Calculated properties

cubic nickel germanide (NiGe) (#221)
functional: DFT (PBE)
volume of the conventional unit cell: 26.30 Å³
number of atoms in the cell: 2

orthorhombic In2LiGeSb (#24)
functional: r2SCAN+rVV10
volume of the conventional unit cell: 527.4 Å³
number of atoms in the cell: 20
volume per atom: 26.37 Å³

tetragonal NbTaSe8 (#89)
functional: DFT (PBEsol)
volume of the conventional unit cell: 220.0 Å³
number of formula units Z: 1

InGaO3 (R32)
functional: DFT (PBEsol)
volume of the conventional unit cell (hexagonal axes): 334.3 Å³
number of atoms in the cell: 30

tetragonal Al3PtLa (#107)
functional: r2SCAN meta-GGA
volume of the conventional unit cell: 204.1 Å³
number of formula units Z: 2
volume per atom: 20.41 Å³

orthorhombic PInO3 (#62)
functional: r2SCAN meta-GGA
volume of the conventional unit cell: 242.4 Å³
number of atoms in the cell: 20

L10 PtCo
functional: DFT (PBEsol)
volume of the conventional unit cell (2 atoms): 25.83 Å³

hexagonal Nb2Zr3Si3B (#193)
functional: r2SCAN meta-GGA
volume of the conventional unit cell (Z = 2): 293.2 Å³
volume per atom: 16.29 Å³

MoRuN2 (Pnnm)
functional: DFT (PBE)
volume of the conventional unit cell: 79.39 Å³
number of atoms in the cell: 8
volume per atom: 9.923 Å³

hexagonal Ir6YLuB2C2 (#187)
functional: DFT (PBE)
volume of the conventional unit cell: 159.2 Å³
number of formula units Z: 1
volume per atom: 13.27 Å³

Ca4MgTi2N6 (C2/m)
functional: r2SCAN meta-GGA
volume of the conventional unit cell: 394.9 Å³
number of formula units Z: 2

orthorhombic PtPd2LiH2 (#25)
functional: r2SCAN meta-GGA
volume of the conventional unit cell: 62.52 Å³
number of atoms in the cell: 6

wurtzite manganese(II) oxide
functional: r2SCAN meta-GGA
volume of the conventional unit cell (4 atoms): 51.40 Å³

tetragonal TiHfC2 (#123)
functional: PET-MAD-S 1.6 (machine-learned potential)
volume of the conventional unit cell: 45.72 Å³
number of formula units Z: 1
volume per atom: 11.43 Å³

monoclinic YNI (#14)
functional: r2SCAN+rVV10
volume of the conventional unit cell: 289.0 Å³
number of atoms in the cell: 12
volume per atom: 24.08 Å³

rhombohedral niobium diselenide (NbSe2) (#166)
functional: PBE+D3(BJ)
volume of the conventional unit cell (hexagonal axes): 190.8 Å³
number of formula units Z: 3